Computed values

Within DFT-LDA, barium digermanide (BaGe2) (P-3m1, #164) is found to have a density of states N(E) averaged over approximately EF ± 0.2 eV of 0.107 states/eV per atom.
Within HSE06 hybrid DFT, the (011) surface plane of yttrium oxytungstate (Y2WO6) (P2_12_12_1, #19) (outermost layer a half layer of O, subsurface a half layer of O and WO, from the bulk band edges) is found to have a surface ionization potential of 8.54 eV.
Within r²SCAN with HSE06 band edges, v_{O} in Cu2 O14 Sr9 Zn4 (C2/m, #12) (site multiplicity 4, Wyckoff letter i, coordinates 0.08, 0, 0.59) is found to have a zero-phonon line energy E_ZPL for capture of an electron by the defect with charge +2 of 1.84 eV, a relaxation energy for electron capture in charge state +2 of 0.85 eV, an average vibrational quantum for electron capture by a centre of charge +2 of 35 meV, a lower limit of the Huang-Rhys parameter for electron capture at q = +2 of 24.5, a classical barrier for nonradiative electron capture in the +2 charge state of 0.29 eV and a peak emission energy Eem for electron capture at charge +2 (if radiative) of 0.99 eV.
Nb5W4 (I4/mmm) was studied in r2SCAN meta-GGA, where its C11 equals 355 GPa, its C12 equals 164 GPa, its C13 equals 161 GPa, its C33 equals 378 GPa, its C44 equals 54.3 GPa and its C66 equals 51.5 GPa.